With r2SCAN, we obtain for rhombohedral SrCa2Rh3O8 (R3m) a states at the Fermi level per eV per atom of its element (Sr 4d) of 0.013, a states at the Fermi level per eV per atom of its element (Ca 3d) of 0.007, a states at the Fermi level per eV per atom of its element (Rh 4d) of 0.23 and a states at the Fermi level per eV per atom of its element (O 2p) of 0.054.
With r²SCAN+rVV10, we obtain for Sr12Bi4PN3 (Im-3m) a bulk modulus of 44 GPa.
Calculations on BeAlSiO4(OH) (P21/c) with r2SCAN yield an electron Frohlich coupling of 1.67, an electron polaron binding of 185 meV, an electron polaron mass of 0.66 m_e, a hole Frohlich coupling of 5.65 and a mean longitudinal polar phonon of 108 meV.
With r²SCANh, we obtain for trigonal In12Ga11Ge2P23 (P3m1) a magnetic moment of 0.00 μB/atom.
Calculations on a SrGe/AlSb (001) stack with r2SCAN yield an interface energy of -0.26 J/m².
Calculations on cubic Ni7Zn6Ge2 (Fd-3m) with r2SCAN yield a rms displacement along one axis at 0 K (Ni) of 0.044 Å, a rms displacement along one axis at 0 K (Zn) of 0.042 Å and a rms displacement along one axis at 0 K (Ge) of 0.041 Å.
Calculations on tetragonal iron dioxide (FeO2) (P4_2/mnm) (double counting: fixed, bands: pbesol, kelvin: 600) with PBEsol+DMFT at 600 K with a fixed double counting yield a magnetic ions' share of the states at the poorer edge of the gap by DMFT, taken as 0 if there is no gap or a wide band sets it of 0.00 % and a mean lasting moment of the Fe atoms by DMFT of 2.85 μB.
Calculations on cubic MgNiIrSn (F-43m) with r2SCAN yield a reflectance (450 nm) of 43 %, a reflectance (550 nm) of 47 %, a reflectance (633 nm) of 48 % and a reflectance (650 nm) of 48 %.
Calculations on a chlorine vacancy defect (v_Cl) in trigonal TbAl3Cl12 (P3_112) (site 6c at 0.01 0.18 0.51) with r²SCAN+rVV10 with HSE06 band edges (remark: 4f levels left out) yield a transition level above valence band (+1/0) of 3.59 eV, a transition level below conduction band (+1/0) of 2.06 eV, a transition level above valence band (0/-1) of 3.82 eV and a transition level below conduction band (0/-1) of 1.83 eV.
Calculations on Li3Au2In3 (R3m) with r2SCAN yield a shear modulus of 24 GPa and a Young's modulus of 64 GPa.
Calculations on In2Sb2S3Se3 (R3m) (on the lattice of Bi2Sb2S3Se3) with HSE06+D3(BJ) yield a calculated band gap of 1.29 eV.
With r²SCAN+rVV10 with HSE06 band edges, we obtain for an iron dopant on a magnesium site (Fe_Mg) in trigonal BaMg2Bi2 (P-3m1) (in the growth that favours it most) a formation energy with Fermi level at valence band top (charge +1) of 1.34 eV, a formation energy with Fermi level at valence band top (charge 0) of 1.56 eV and a formation energy with Fermi level at valence band top (charge -1) of 2.42 eV.
With r²SCAN with HSE06 band edges, we obtain for a lithium dopant on a zinc site (Li_Zn) in clinopyroxene CaZnGe2O6 (remark: further charges may be stable) a unpaired electrons (charge 0) of 1 and a unpaired electrons (charge -1) of 0.00.
With r2SCAN, we obtain for rhombohedral Ba3La4O9 (R3) (remark: signs depend on the cell's orientation) an electrons' part of the Pockels coefficient (r11) of 0.69 pm/V, an electrons' part of the Pockels coefficient (r33) of -0.17 pm/V, an electrons' part of the Pockels coefficient (r22) of 0.07 pm/V, an electrons' part of the Pockels coefficient (r13) of 0.03 pm/V, an electrons' part of the Pockels coefficient (r51) of 0.03 pm/V and an electrons' part of the Pockels coefficient (r41) of 0.00 pm/V.
Calculations on Y2Au3Si (Fmmm) with r2SCAN yield a states at Fermi level with spin-orbit coupling of 0.56 per eV per atom.
With r²SCAN+D3(BJ), we obtain for orthorhombic VW3Se8 (Pmm2) a lattice constant a of 3.303 Å, a lattice constant b of 12.90 Å, a lattice constant c of 5.730 Å, a density of 8.398 g/cm³, a mean distance to the nearest neighbour of 2.510 Å and a shortest distance from Se to its first shell of neighbours of 2.472 Å.